crystal  space group  method  remark  result
intermetallic Y₂Cu₁₅Al₂  R3̄m  r2SCAN  -  width of the hyperbolic region 0.00 eV; absorptive part ε2 of the interband dielectric function averaged from 800 to 2500 nm 52
Co(0001)/1L HfSe₂  -  r2SCAN+rVV10  -  unrelaxed work of separation W_sep 1.04 J/m²; interfacial spacing 2.32 angstrom; contact work function 5.11 eV; E_vac(with sheet) − E_vac(without sheet) -0.307 eV
Zn2GeO4  R-3  r2SCAN  -  C15 -0.3 GPa
intermetallic MgTi₅Ir₆  Immm  r2SCAN  -  D(EF) with spin-orbit interaction 0.76 per eV per atom; cohesive energy including spin-orbit coupling 6.16 eV/atom
VB₄O₇  Cmcm  r2SCAN+U  -  frequency of the highest phonon mode 1310 cm-1; frequency of the highest longitudinal optical (LO) mode at the Γ point 1310 cm-1; phonon band centre 655 cm-1; Debye temp. (from avg. phonon frequency) 1257 K; width of the widest forbidden frequency range between phonon bands 0 cm-1; zero-point energy 121.8 meV per atom
Sr2AuSn  P4/mmm  r2SCAN  -  density of states at the Fermi level 0.42 per eV per atom
lead cadmium sulfide (PbCd₅S₆)  R3  PBEsol  without LO-TO splitting  highest Γ-point phonon frequency 307 cm-1
In₅GaP₅As  P3m1  MACE-MPA-0 (machine-learned potential)  -  E_f -0.2 eV/atom